| Compound | Space group | Theory | Maximum altermagnetic spin splitting [eV] | Mean altermagnetic band splitting [eV] | Energy by which the lowest altermagnetic ordering is favored over its best non-AM competitor [meV per magnetic atom] |
|---|---|---|---|---|---|
| Fe2O3 (diiron trioxide) | Cmc21, orthorhombic | r2SCAN+U | 0.17 | 0.024 | 4.6 |